Computed values

According to r²SCAN+rVV10, orthorhombic SiB3 (Imma) (partner: Mg(0001), face: (0 1 0)) has a r2SCAN+rVV10 work of adhesion W_ad with Mg(0001) of 1.45 J/m2, a r2SCAN+rVV10 wetting ratio with Mg(0001) of 1.02 and an interface energy with Mg(0001) (r2SCAN+rVV10) of 1.51 J/m2.